Computed values

1. CsHNb₂O₅ (No. 33): a learned potential, harmonic, on a structure that the potential relaxed and DFT didn't ω_upper/ω_lower of the lowest phonon gap (MLIP, 1 if none) 1.04, EZP (ML potential) 75.9 meV per atom, vibrational entropy at 298 K from a machine-learning potential 202.5 J/(mol K)
2. HfOsGe (Pnma), element: Ge: a learned potential, harmonic, on a structure that the potential relaxed and DFT didn't ω_upper/ω_lower of the lowest phonon gap (MLIP, 1 if none) 1.25, EZP (ML potential) 30.0 meV per atom, vibrational entropy at 298 K from a machine-learning potential 103.8 J/(mol K), MLIP-predicted mean germanium phonon frequency 227 cm⁻¹, √⟨u²⟩ per Cartesian direction for Ge at T = 298 K (machine-learned force field) 0.065 Å
3. Ca₂NNa (No. 166): a learned potential, harmonic, on a structure that the potential relaxed and DFT didn't ω_upper/ω_lower of the lowest phonon gap (MLIP, 1 if none) 1, EZP (ML potential) 39.3 meV per atom, vibrational entropy at 298 K from a machine-learning potential 120.0 J/(mol K)
4. CsCdP (P63/mmc): a learned potential, harmonic, on a structure that the potential relaxed and DFT didn't ω_upper/ω_lower of the lowest phonon gap (MLIP, 1 if none) 1.97, EZP (ML potential) 23.5 meV per atom, vibrational entropy at 298 K from a machine-learning potential 133.2 J/(mol K)
5. GdO(OH) (Pnma): PET-OMat, harmonic (on a structure that the potential relaxed and DFT didn't) ω_upper/ω_lower of the lowest phonon gap (MLIP, 1 if none) 1.5, EZP (ML potential) 114.2 meV per atom, vibrational entropy at 298 K from a machine-learning potential 82.0 J/(mol K), MLIP harmonic CV(298 K) 69.6 J/(mol K)
6. GeHfIr (No. 189): a learned potential, harmonic, on a structure that the potential relaxed and DFT didn't ω_upper/ω_lower of the lowest phonon gap (MLIP, 1 if none) 1.06, EZP (ML potential) 28.6 meV per atom, vibrational entropy at 298 K from a machine-learning potential 108.6 J/(mol K)
7. AgCs₂F₆Ga (No. 225): a learned potential, harmonic, on a structure that the potential relaxed and DFT didn't ω_upper/ω_lower of the lowest phonon gap (MLIP, 1 if none) 1.07, EZP (ML potential) 39.1 meV per atom, vibrational entropy at 298 K from a machine-learning potential 323 J/(mol K)
8. Li₂RhSi₃ (No. 194), element: Si: a learned potential, harmonic, on a structure that the potential relaxed and DFT didn't ω_upper/ω_lower of the lowest phonon gap (MLIP, 1 if none) 1.07, EZP (ML potential) 49.0 meV per atom, vibrational entropy at 298 K from a machine-learning potential 135.0 J/(mol K), MLIP-predicted mean silicon phonon frequency 281 cm⁻¹, √⟨u²⟩ per Cartesian direction for Si at T = 298 K (machine-learned force field) 0.078 Å
9. Cr₅Eu₂O₁₀ (No. 2): PET-OMat, harmonic, on a structure that the potential relaxed and DFT didn't ω_upper/ω_lower of the lowest phonon gap (MLIP, 1 if none) 1, EZP (ML potential) 66.6 meV per atom, vibrational entropy at 298 K from a machine-learning potential 308 J/(mol K)
10. Ge₂SbTeTi₂ (No. 99): a learned potential, harmonic, on a structure that the potential relaxed and DFT didn't ω_upper/ω_lower of the lowest phonon gap (MLIP, 1 if none) 1.06, EZP (ML potential) 32.2 meV per atom, vibrational entropy at 298 K from a machine-learning potential 192.0 J/(mol K)
11. FHLi₄Pd₂ (No. 187): a learned potential, harmonic, on a structure that the potential relaxed and DFT didn't ω_upper/ω_lower of the lowest phonon gap (MLIP, 1 if none) 1.1, EZP (ML potential) 64.9 meV per atom, vibrational entropy at 298 K from a machine-learning potential 164.8 J/(mol K)
12. CuRu₂Sb (No. 225), element: Sb: PET-OMAD, harmonic (on a structure that the potential relaxed and DFT didn't) ω_upper/ω_lower of the lowest phonon gap (MLIP, 1 if none) 1, EZP (ML potential) 29.5 meV per atom, vibrational entropy at 298 K from a machine-learning potential 134.8 J/(mol K), MLIP harmonic CV(298 K) 94.8 J/(mol K), MLIP-predicted mean antimony phonon frequency 162 cm⁻¹, √⟨u²⟩ per Cartesian direction for Sb at T = 298 K (machine-learned force field) 0.065 Å
13. Ga2SiO5 (P-1): a learned potential, harmonic, on a structure that the potential relaxed and DFT didn't ω_upper/ω_lower of the lowest phonon gap (MLIP, 1 if none) 1.27, EZP (ML potential) 87.2 meV per atom, vibrational entropy at 298 K from a machine-learning potential 112.8 J/(mol K)
14. Be₂CuInTe₄ (No. 82): a learned potential, harmonic, on a structure that the potential relaxed and DFT didn't ω_upper/ω_lower of the lowest phonon gap (MLIP, 1 if none) 2.16, EZP (ML potential) 37.4 meV per atom, vibrational entropy at 298 K from a machine-learning potential 273.6 J/(mol K)
15. MnO₇V₂ (No. 5): PET-OMat, harmonic, on a structure that the potential relaxed and DFT didn't ω_upper/ω_lower of the lowest phonon gap (MLIP, 1 if none) 1.06, EZP (ML potential) 73.6 meV per atom, vibrational entropy at 298 K from a machine-learning potential 186 J/(mol K)
16. HfN₃Zr₂ (No. 166): PET-MAD, harmonic (on a structure that the potential relaxed and DFT didn't) ω_upper/ω_lower of the lowest phonon gap (MLIP, 1 if none) 1.66, EZP (ML potential) 62.4 meV per atom, vibrational entropy at 298 K from a machine-learning potential 118.8 J/(mol K), MLIP harmonic CV(298 K) 117.6 J/(mol K)
17. CdLuPd (No. 189): a learned potential, harmonic, on a structure that the potential relaxed and DFT didn't ω_upper/ω_lower of the lowest phonon gap (MLIP, 1 if none) 1.07, EZP (ML potential) 19.4 meV per atom, vibrational entropy at 298 K from a machine-learning potential 133.2 J/(mol K)
18. HfNiH3 (Cmcm), element: H: PET-MAD, harmonic (on a structure that the potential relaxed and DFT didn't) ω_upper/ω_lower of the lowest phonon gap (MLIP, 1 if none) 2.67, EZP (ML potential) 122.8 meV per atom, vibrational entropy at 298 K from a machine-learning potential 80.0 J/(mol K), MLIP harmonic CV(298 K) 63.0 J/(mol K), MLIP-predicted mean hydrogen phonon frequency 1008 cm⁻¹, √⟨u²⟩ per Cartesian direction for H at T = 298 K (machine-learned force field) 0.142 Å
19. CrFe₂Ge₂Sn (No. 65): a learned potential, harmonic, on a structure that the potential relaxed and DFT didn't ω_upper/ω_lower of the lowest phonon gap (MLIP, 1 if none) 1, EZP (ML potential) 35.3 meV per atom, vibrational entropy at 298 K from a machine-learning potential 183.6 J/(mol K)
20. Bi₂Br₂Ca (No. 166): a learned potential, harmonic, on a structure that the potential relaxed and DFT didn't ω_upper/ω_lower of the lowest phonon gap (MLIP, 1 if none) 1.2, EZP (ML potential) 19.3 meV per atom, vibrational entropy at 298 K from a machine-learning potential 241.0 J/(mol K)
21. I₂KLiO₆ (No. 146), element: K: a learned potential, harmonic, on a structure that the potential relaxed and DFT didn't ω_upper/ω_lower of the lowest phonon gap (MLIP, 1 if none) 1.15, EZP (ML potential) 58.1 meV per atom, vibrational entropy at 298 K from a machine-learning potential 274 J/(mol K), MLIP-predicted mean potassium phonon frequency 116 cm⁻¹, √⟨u²⟩ per Cartesian direction for K at T = 298 K (machine-learned force field) 0.175 Å
22. PdH (Fm-3m): a learned potential, harmonic, on a structure that the potential relaxed and DFT didn't ω_upper/ω_lower of the lowest phonon gap (MLIP, 1 if none) 1, EZP (ML potential) 44.7 meV per atom, vibrational entropy at 298 K from a machine-learning potential 55.4 J/(mol K)
23. I₅InSi (No. 15): PET-MAD, harmonic, on a structure that the potential relaxed and DFT didn't ω_upper/ω_lower of the lowest phonon gap (MLIP, 1 if none) 1.21, EZP (ML potential) 20.3 meV per atom, vibrational entropy at 298 K from a machine-learning potential 385.0 J/(mol K)
24. AsCoLi (No. 129): a learned potential, harmonic, on a structure that the potential relaxed and DFT didn't ω_upper/ω_lower of the lowest phonon gap (MLIP, 1 if none) 1.02, EZP (ML potential) 43.6 meV per atom, vibrational entropy at 298 K from a machine-learning potential 77.1 J/(mol K)